Simulation summary

DFT-r2SCAN predicts that ScAu$_{3}$O$_{6}$ in #2 (calculated at 600 K) has a frequency below which phonons contribute 50% of κ$_{L}$ in 100 nm grains of 68 cm⁻¹ and a frequency below which phonons contribute 90% of κ$_{L}$ in 100 nm grains of 186 cm⁻¹.

DFT-r2SCAN predicts that potassium dodecahydro-closo-dodecaborate in #202 (calculated at 600 K) has a frequency below which phonons contribute 90% of κ$_{L}$ in 100 nm grains of 98 cm⁻¹.